First-principles data

crystal	symmetry	case	method	remark	result
orthorhombic TiSbSe3	No. 62	-	r2SCAN+rVV10	-	⟨V_Bader⟩(Ti) 10.5 Å³; ⟨V_Bader⟩(Sb) 24.9 Å³; ⟨V_Bader⟩(Se) 29.0 Å³
orthorhombic MnNbTa	No. 74	on the lattice of TaVMn	r2SCAN+rVV10	-	density of states within about 0.2 eV of the Fermi energy 0.913 states/eV per atom
Mg2Al2Se3S2	P-3m1	-	PBEsol, with the gap widened to HSE06's	-	ion-clamped dielectric constant (Eg increased to the HSE06 value) 5.2; static dielectric constant with the band gap corrected to the HSE06 value 9.7
orthorhombic NiSi(011) on orthorhombic RuAs2(010)	-	-	r2SCAN+rVV10	-	shortest interatomic distance across the interface 2.28 Å; interfacial dipole energy -0.09 eV
trigonal Sn2MoS4Se2	No. 164	-	SCAN	-	computed band gap 0.0 eV
monoclinic Sn2RuSr	No. 11	-	DFT-r2SCAN	-	mean atomic volume 26 Å³ per atom
monoclinic Ta5HfC4	No. 12	-	DFT-r2SCAN	metallic, and in good metals electrons carry most of the heat	B/G ratio 1.94; longitudinal sound velocity vL 5.57 km s⁻¹; transverse wave speed cT 3.08 km s⁻¹; mean sound speed 3.43 km s⁻¹; θD 433 K; minimum lattice thermal conductivity κ_min 1.2 W/m-K
rhombohedral Rh3Ca2P	No. 166	Pd incorporated on the Rh sublattice, 1 in 12	SCAN+rVV10	doubtful: it includes the strain energy of another functional's geometry	ΔE_sub -0.2 eV